Computed values

CuBaSeF (P4/nmm, no. 129), missing Se atom (v_Se)
functional: r2SCAN with HSE06 band edges
emission bandwidth at 300 K for electron capture by a center of charge +2: 0.39 eV